Computed values

Ca2SnBi5 in Cmmm, orthorhombic | r2SCAN+rVV10 | energy above hull 70 meV/atom | cohesive energy 2.99 eV/atom | states at Fermi level 0.51 per eV per atom | unenhanced Sommerfeld coefficient 9.68 mJ/(mol K²) | density 8.73 g/cm³ | formation energy with spin-orbit coupling -0.408 eV/atom
Zr4InBiN2 in P-6m2, hexagonal | r²SCAN | energy above hull 106 meV/atom | cohesive energy 5.74 eV/atom | states at Fermi level 0.59 per eV per atom | unenhanced Sommerfeld coefficient 11.20 mJ/(mol K²) | density 8.34 g/cm³ | formation energy with spin-orbit coupling -1.106 eV/atom
CoRhIr6 in P4/mmm, tetragonal | r²SCAN | energy above hull 27 meV/atom | cohesive energy 6.60 eV/atom | states at Fermi level 0.78 per eV per atom | unenhanced Sommerfeld coefficient 14.72 mJ/(mol K²) | density 19.77 g/cm³ | formation energy with spin-orbit coupling 0.002 eV/atom
Pd4Pt2Bi in C2/m, monoclinic | r²SCAN | energy above hull 16 meV/atom | cohesive energy 4.43 eV/atom | states at Fermi level 0.89 per eV per atom | unenhanced Sommerfeld coefficient 14.77 mJ/(mol K²) | density 14.97 g/cm³ | formation energy with spin-orbit coupling -0.099 eV/atom